r²SCAN predicts that GaAl8 in I4/mmm has an optical dielectric constant (real part, 633 nm) of -56 and a dielectric loss factor ε″ at 633 nm wavelength of 37.
r²SCAN gives the (110) surface of LiBO2 in I-42d a surface ionization potential of 6.79 eV.